tetragonal HfRuPdSi2 (space group I-4m2) was studied in PET-OMAD-S (machine-learned potential), where its lowest zone-center optical phonon frequency (negative if imaginary) equals 93.63 cm-1, its orientation-averaged linear thermal expansion coefficient α_L(300 K) equals 8.875 10⁻⁶/K, its average Grüneisen parameter at 300 K equals 2.077, its isobaric heat capacity at 300 K equals 111.20 J/(mol K) and its 298.15 K entropy equals 143.70 J/(mol K).

HfNiSi (space group F-43m) was studied in PET-OMAD-S (machine-learned potential), where its lowest zone-center optical phonon frequency (negative if imaginary) equals 241.7 cm-1, its orientation-averaged linear thermal expansion coefficient α_L(300 K) equals 7.152 10⁻⁶/K, its average Grüneisen parameter at 300 K equals 1.427, its isobaric heat capacity at 300 K equals 68.01 J/(mol K) and its 298.15 K entropy equals 81.69 J/(mol K).